Computed values

r2SCAN meta-GGA predicts that type-II clathrate germanium has an electron Frohlich coupling of 0.001, an electron polaron binding of 0.020 meV, an electron polaron mass of 0.19 m_e, a hole Frohlich coupling of 0.002, a hole polaron binding of 0.031 meV and a hole polaron mass of 0.38 m_e.